Simulation summary

We ran r2SCAN+rVV10 on Be<sub>2</sub>Zn<sub>3</sub>O<sub>5</sub> (space group #33) and found that its volume is 9.4 Å³/atom.

When an AuLaAsH(11-20) slab (space group #156) (t<sub>film</sub> = 8.7 Å) is calculated with PBEsol, the surface electron affinity is 3.66 eV.

We ran SG4 on a MoZnN<sub>2</sub>(11-20) slab (space group #194) (t<sub>film</sub> = 4.3 Å) (remark: doubtful: it includes the strain energy of another functional's geometry) and found that its surface energy is 2.71 J/m2.

When 193Ir Mössbauer spectroscopy of Ir<sub>2</sub>TaHf (space group #123) is calculated with r2SCAN, the isomer shift against Ir metal (Ir) is 0.97 mm/s.

Experimentally, CsH (Fm-3m) has a band gap of 4.4 eV (at zero pressure). When cesium hydride (CsH) (space group #221) is calculated with HSE06, the calculated least direct gap is 3.65 eV and the calculated band gap with spin-orbit coupling is 3.64 eV.

We ran HSE06 on a Mg substitutional on Ga (Mg<sub>Ga</sub>) in paracelsian-type Ga<sub>2</sub>SrSi<sub>2</sub>O<sub>8</sub> (4e site (0.43, 0.07, 0.73)) and found that its transition level above valence band (0/-1) is 1.17 eV and its transition level below conduction band (0/-1) is 4.80 eV.

When NbRbCsCl<sub>6</sub> (space group #163) is calculated with r2SCAN+rVV10, the energy above hull is 104 meV/atom, the cohesive energy is 3.73 eV/atom and the density is 2.79 g/cm³.

We ran PET-OMAD-S (machine-learned potential) on neutral antisite Pd on the Sc sublattice (Pd<sub>Sc</sub>) in Pd<sub>2</sub>PtSc (space group #123) (32-atom supercell, referenced to the pure elements) and found that its defect formation energy is 3.71 eV.

When YLaSbTe (space group #160) is calculated with r2SCAN+rVV10, the bulk modulus is 62 GPa.

We ran r2SCAN on Ba6AmCl2F12 (space group P-6) and found that its calculated least direct gap is 1.34 eV and its calculated band gap with spin-orbit coupling is 0.74 eV.

We ran r2SCAN on YNiBi (space group Pnma) and found that its net moment is 0.00 μB/atom.

When melt-quenched amorphous 51B<sub>2</sub>O<sub>3</sub>·40BaO·9Al<sub>2</sub>O<sub>3</sub> is calculated with r2SCAN+rVV10 (remark: a learned potential made the glass), the harmonic heat capacity (100 K) is 0.244 J/(g K), the harmonic heat capacity (150 K) is 0.335 J/(g K), the harmonic heat capacity (200 K) is 0.411 J/(g K), the harmonic heat capacity (250 K) is 0.477 J/(g K), the harmonic heat capacity (300 K) is 0.533 J/(g K) and the harmonic heat capacity (400 K) is 0.623 J/(g K).